Simulation summary

[DFT (r2SCAN)] CaHfF6 in P-31c: net magnetic moment = 0.00 μB per formula unit
[DFT (r2SCAN)] ZrNbMo4 in P4/mmm: net moment = 0.00 μB/formula unit
[DFT (r2SCAN)] RbGdSeS in P2/m (remark: another spin order may be lower): net moment per formula unit = 7.0 μB
[r2SCAN+U] ferberite (FeWO4) in P2/c: magnetic moment = 0.00 μB/formula unit
[DFT (r2SCAN)] CeVO4 in C2/m (remark: the magnetic order is undecided): net magnetic moment = 1.00 μB per formula unit
[hybrid DFT (HSE06)] ilmenite-type ZnSiO3 in R-3: net magnetic moment = 0.00 μB per formula unit
[DFT (r2SCAN)] Sr4Sn11WO16 in P1: magnetic moment = 0.00 μB/formula unit
[DFT (r2SCAN)] EuAmV2O8 in I-4m2: total magnetic moment = 12.0 μB per formula unit
[DFT (r2SCAN)] La3Cr5SiO14 in P3 (remark: another spin order may be lower): total magnetic moment per formula unit = 15.00 μB
[r2SCAN+U] CuCrTiO4 in P63 (remark: the magnetic order is undecided): total spin moment per formula unit = 0.00 μB
[rMS-RPBEl] Fe3MnSi4 in R3: net magnetic moment = 4.24 μB per formula unit
[DFT (r2SCAN)] KCo2F5 in Imma: magnetic moment = 0.00 μB per formula unit
[DFT (r2SCAN)] BaCrIr5P2 in P4/mmm: magnetic moment = 0.00 μB/formula unit
[optB86b-vdW] W3Te2 in I4/mmm: total spin moment per formula unit = 0.00 μB
[r2SCAN+rVV10] CoHf2Se6 in P-3m1: net magnetisation = 0.00 μB per formula unit
[DFT (PBE)] La2Pd9Zn2Al6 in R-3m: total spin moment = 0.00 μB per formula unit
[DFT (r2SCAN)] CaCr3Co4O12 in Im-3 (remark: another spin order may be lower): magnetic moment per formula unit = 16.0 μB
[DFT (r2SCAN)] Cu2V2O7 in C2/m: magnetic moment = 0.00 μB per formula unit
[r2SCAN+rVV10] Rb12NpO7 in R-3: total spin moment = 0.00 μB/formula unit
[DFT (r2SCAN)] MgFe4Ge6 in I-42m: total spin moment = 0.00 μB per formula unit
[DFT (r2SCAN)] TiRe2Al in Fm-3m: total magnetic moment per formula unit = 0.00 μB
[hybrid DFT (HSE06)] Nd3TaO7 in Cmcm (remark: 4f moments left out): magnetic moment = 0.00 μB/formula unit
[r2SCAN+U] Rb3Ba2NpO6 in C2/m: total magnetic moment per formula unit = 2.00 μB
[DFT (PBE)] rutile VO2 in P42/mnm: net magnetisation = 0.99 μB per formula unit
[r2SCAN+U] CuNiPtO4 in Imma: total spin moment per formula unit = 1.00 μB
[DFT (r2SCAN)] LaMnSiB3 in I4/mmm: total spin moment = 0.00 μB/formula unit
[hybrid DFT (HSE06)] double perovskite Ba2MnMoO6 in Fm-3m (remark: other calculations of this phase find no net moment): total magnetic moment = 5.00 μB per formula unit
[DFT (r2SCAN)] TiO2 in Pmmm: total magnetic moment per formula unit = 0.00 μB
[DFT (r2SCAN)] Ti2Fe3Ni in P63/mmc: magnetic moment = 4.96 μB/formula unit
[DFT (r2SCAN)] KNaCaCuO2 in I-4m2: total magnetic moment = 0.00 μB/formula unit
[r2SCAN+D4] SbAsBr5F3 in P1: magnetic moment = 0.00 μB/formula unit
[DFT (PBE)] Ti2FeP2 in I-42d: total magnetic moment = 0.00 μB per formula unit